Computed values

Formula	Space group	Case	Functional	Mean O 1s core-level binding energy from core-hole calculations [eV]	Span of 1s XPS binding energies over all oxygen sites [eV]
O25Ra10V6	#174	element: O	r²SCAN, with a core hole	529.30	3.09